DFT results

| crystal | space group | functional | result |
|---|---|---|---|
| SrNiIn₂ | Cmcm | r2SCAN meta-GGA | unit cell volume (16 atoms) 375.8 Å³ |
| Fe₃CoB₂ | Fmm2 | DFT (PBE) | conventional cell volume (Z = 4) 213.2 Å³; volume per atom 8.885 Å³ |
| NaInBr₄ | P3m1 | SevenNet-l3i5+D3(BJ) (machine-learned potential) | conventional cell volume (6 atoms) 167.3 Å³ |
| Hg₃SO₄ | C2 | r2SCAN+rVV10 | volume of the unit cell 278.9 Å³; number of atoms in the cell 16; volume per atom 17.43 Å³ |
| 3R-copper indium oxide | - | r2SCAN meta-GGA | volume of the conventional unit cell (hexagonal axes) 165.1 Å³; number of formula units Z 3; volume per atom 13.76 Å³ |
| La5Sn13 | Immm | r2SCAN meta-GGA | unit cell volume 1056 Å³; number of formula units Z 2 |
| LiSb2NbO6 | P4mm | SevenNet-0+D3(BJ) (machine-learned potential) | cell volume V 145.9 Å³; number of atoms in the cell 10 |
| CdMnS₂ | Cm | DFT (PBEsol) | cell volume V (Z = 2) 178.0 Å³ |